| formula | symmetry | method | remark | result |
|---|---|---|---|---|
| Y₂VMoSi₂C | #8 | DFT (r2SCAN) | - | shear elastic modulus 81.3 GPa; Young's modulus 204 GPa; lateral contraction ratio ν 0.25; ρ 5.43 g/cm3; B 138 GPa; universal elastic anisotropy (AU) 0.53 |
| intermetallic WNi₄Rh | #12 | DFT (r2SCAN) | - | W 5d orbital occupancy per atom 5.0; centre of gravity of the occupied W 5d states with respect to the Fermi energy -3.61 eV; Ni 3d orbital occupancy per atom 8.8; centre of gravity of the occupied Ni 3d states with respect to the Fermi energy -2.21 eV; Rh 4d orbital occupancy per atom 8.3; centre of gravity of the occupied Rh 4d states with respect to the Fermi energy -3.50 eV |
| Cu2HgSiTe2S2 | C2 | DFT (r2SCAN) | - | average second-order on-site IFC of Cu atoms 56 N/m; average second-order on-site IFC of Hg atoms 61 N/m; average second-order on-site IFC of Si atoms 212 N/m; average second-order on-site IFC of Te atoms 131 N/m; average second-order on-site IFC of S atoms 140 N/m |
| amorphous Ti30Al29Hf25Sr16 oxide | - | r²SCAN+rVV10 | a learned potential made the glass | mass density 5.206 g/cm3; Young's modulus 99.599 GPa; average cation CN 5.661; mean nearest-neighbour bond distance 2.085 Å; formation energy relative to the pure elements -3.411 eV atom⁻¹ |
| barium magnesium gallium silicide (BaMg₄Ga₂Si) | #123 | PET-MAD-S 1.6 (machine-learned potential) | - | bulk modulus 46 GPa |
| InGeO | Fm-3m | DFT (r2SCAN) | - | V/N 24.6 A^3/atom |
| lead magnesium cobalt fluoride (PbMgCoF₆) | #163 | r²SCAN+U | - | Weiss temperature -0.65 K |
| C10H10AgN3O5 | P-1 | r²SCAN+rVV10 | - | density of states effective mass for electrons 2.3 m0; effective density of states at the conduction band edge at 300 K 8.5e+19 per cm³; CB1–CB2 separation 0.21 eV; hole effective mass mp* 7.9 m0; hole DOS mass mdh 8.3 m0; effective density of states in the valence band at 300 K 6.1e+20 per cm³ |